Calculated properties

DFT-PBEsol run on La₂C₂Se (C2/c) finished: net magnetic moment per formula unit = 0.00 μB
DFT-r2SCAN run on Hf₃Nb₂Ga₃ (P6₃/mcm) finished: net magnetic moment per formula unit = 0.00 μB
r²SCANh run on La₄Ti₃O₉S₃ (P4/nmm) finished: net magnetic moment per formula unit = 0.00 μB
r²SCAN+rVV10 run on Sc₂Te₂Se (Fdd2) finished: net magnetic moment per formula unit = 0.00 μB
DFT-PBEsol run on FeNiP (P6̄2m) (remark: other calculations of this phase find no net moment) finished: net magnetic moment per formula unit = 1.16 μB
DFT-r2SCAN run on PbGe₂O₆ (P4₂/mnm) finished: net magnetic moment per formula unit = 0.00 μB
DFT-r2SCAN run on Ti₃Rh₂IrGa₃ (P6̄2m) finished: net magnetic moment per formula unit = 0.00 μB
DFT-HSE06 run on Hg2GeSiP4 (I-4) finished: net magnetic moment per formula unit = 0.00 μB